Simulation summary

compound; space group; theory; cell volume V [Å³]; number of formula units Z; volume per atom [Å³]
Ce2TiN3; Immm; DFT-PBE; 172.9; 2; 14.41